Simulation summary

Task: estimate the r²SCAN result for a (010) slab of Ca2Ga2O5 in Ima2, orthorhombic (remark: on (010), C next to Ga, H to O).
Answer: DFT-r2SCAN energy of side-by-side CH4 dissociation products -0.66 eV